Formula; Space group; Method; Remark; Result
Ca2Ag3AuGe2S4Se4; #3; PET-MAD-S 1.6 (machine-learned potential); doubtful: it relaxed to a cell whose proportions differ from the given one's by over 8%; conventional cell volume (16 atoms) 384.1 Å³
SbInO3; #33; r2SCAN; -; "conventional cell volume 276.6 Å³; number of formula units Z 4; volume per atom 13.83 Å³"
HfTeO4; Cmmm; MACE-MPA-0+D3(BJ) (machine-learned potential); -; "conventional cell volume (12 atoms) 161.7 Å³; volume per atom 13.47 Å³"
Sr2TeI2; #166; vdW-DF-cx; -; "conventional cell volume (hexagonal axes, 15 atoms) 603.0 Å³; volume per atom 40.20 Å³"
ordered Ga0.25Al0.75As0.75P0.25; #160; r2SCAN-L; -; "conventional cell volume (hexagonal axes) 532.0 Å³; number of atoms in the cell 24"
Pd4P; #88; PBEsol; -; "conventional cell volume 288.9 Å³; number of atoms in the cell 20"
RuPt2Ni2Al5; #99; PET-OMat-S (machine-learned potential); -; conventional cell volume (Z = 1) 134.2 Å³
TiPdSn; #115; PBEsol; -; conventional cell volume (54 atoms) 1035 Å³
Ta3Be2; #127; PBE; -; "conventional cell volume 142.1 Å³; number of atoms in the cell 10"
Hg4MgSe4Te; #44; PBEsol; -; "conventional cell volume 593.3 Å³; number of formula units Z 2"
Fe2VO4; Imma; r2SCAN+U; -; conventional cell volume (Z = 4) 301.0 Å³
TiS2; #194; GFN1-xTB (tight binding); doubtful: it relaxed to a cell whose proportions differ from the given one's by over 8%; conventional cell volume (Z = 2) 102.4 Å³